MnFe3Sn4 (R3) by PET-OMat-S (machine-learned potential) -> minimum optical phonon frequency ω_min at the Γ point (imaginary modes negative) 68.46 cm⁻¹
Ca1 Co1 H1 P1 (R-3m) by DFT-PBEsol -> minimum optical phonon frequency ω_min at the Γ point (imaginary modes negative) 98.12 cm⁻¹
intermetallic HfTi4Mn (C2/m), -3.6% biaxial strain in (001), no Poisson relaxation by DFT-PBEsol -> minimum optical phonon frequency ω_min at the Γ point (imaginary modes negative) 113.5 cm⁻¹
intermetallic BaPt2Zn2 (I4/mmm) by DFT-PBEsol -> minimum optical phonon frequency ω_min at the Γ point (imaginary modes negative) 60.35 cm⁻¹
intermetallic RuPd5 (P-62m), uniaxial strain ε = +1.5% along [11-20] by MACE-MPA-0 (machine-learned potential) -> minimum optical phonon frequency ω_min at the Γ point (imaginary modes negative) 73.37 cm⁻¹
intermetallic Ti2CuNi3Al2 (P-4m2) by EAM (force field) -> minimum optical phonon frequency ω_min at the Γ point (imaginary modes negative) 12.35 cm⁻¹
intermetallic CuSnBi (P63mc) by DFT (r2SCAN) -> minimum optical phonon frequency ω_min at the Γ point (imaginary modes negative) 28.41 cm⁻¹
iron silicide (FeSi) (P6/mmm) by MACE-MPA-0 (machine-learned potential) -> minimum optical phonon frequency ω_min at the Γ point (imaginary modes negative) 82.54 cm⁻¹
As1 Ca1 Ni4 P2 (P4/mmm) by DFT-PBEsol -> minimum optical phonon frequency ω_min at the Γ point (imaginary modes negative) 110.1 cm⁻¹, phonon-induced electrical resistivity parallel to the basal plane at 300 K 18.82 μΩ cm, c-axis resistivity due to electron-phonon scattering at 300 K 23.38 μΩ cm, electron-phonon interaction constant lambda 0.343, electron MFP at 300 K 5.720 nm
NiTi martensite, under +1.2% shear between [100] and [010] by DFT (r2SCAN) -> minimum optical phonon frequency ω_min at the Γ point (imaginary modes negative) 154.9 cm⁻¹
intermetallic ScPtPdIn (F-43m), -3.6% biaxial strain parallel to (111) by MACE-MPA-0 (machine-learned potential) -> minimum optical phonon frequency ω_min at the Γ point (imaginary modes negative) 67.33 cm⁻¹
Ge1 N8 Sn3 Zn4 (P1) by DFT-PBEsol -> minimum optical phonon frequency ω_min at the Γ point (imaginary modes negative) 101.0 cm⁻¹
magnesium cadmium beryllium selenide (Mg2Cd2BeSe5) (Imm2) by DFT-PBEsol -> minimum optical phonon frequency ω_min at the Γ point (imaginary modes negative) 37.06 cm⁻¹, mean high-frequency relative permittivity 6.115, n∞ (orientational average) 2.473
indium gallium aluminum nitride (InGaAl2N4) (C2/m) by hybrid DFT (HSE06) -> minimum optical phonon frequency ω_min at the Γ point (imaginary modes negative) 148.5 cm⁻¹
S2 Se4 Sn3 (P-3m1), +3% biaxial strain parallel to (0001) by rVV10 (remark: doubtful: it relaxed to a cell whose proportions differ from the given one's by over 8%) -> minimum optical phonon frequency ω_min at the Γ point (imaginary modes negative) 22.33 cm⁻¹
scandium yttrium gallium nitride (Sc2YGaN4) (C2/m), same cell size and shape as Sc2InGaN4 by DFT-PBEsol -> minimum optical phonon frequency ω_min at the Γ point (imaginary modes negative) 96.22 cm⁻¹